DFT results

With PBEsol+SOC, we obtain for NpGa2 [Fd-3m] (remark: another spin order may be lower) a magnetic moment of 3.70 μB per formula unit.

Calculations on Li2Cu2MoS4 [I-42m] with DFT (PBE) (remark: another spin order may be lower) yield a magnetic moment of 1.99 μB per formula unit.

Calculations on CoMn₂NbO₆ [#1] with optB86b-vdW (remark: another spin order may be lower) yield a magnetic moment of 2.00 μB per formula unit.

With r2SCAN meta-GGA, we obtain for Hf₂MnCo₆ [#69] a magnetic moment of 11.20 μB per formula unit.

With r2SCAN meta-GGA, we obtain for FeCr₂Se₄ [#227] a magnetic moment of 2.00 μB per formula unit.

With r2SCAN meta-GGA, we obtain for Cu₂Zn [#164] a magnetic moment of 0.00 μB per formula unit.

With r2SCAN meta-GGA, we obtain for Cu2Sb-type MnFeAs (remark: the magnetic order is undecided) a magnetic moment of 2.8 μB per formula unit.

Calculations on Cr₂MnGe [#111] with r2SCAN meta-GGA (remark: the magnetic order is undecided) yield a magnetic moment of 0.23 μB per formula unit.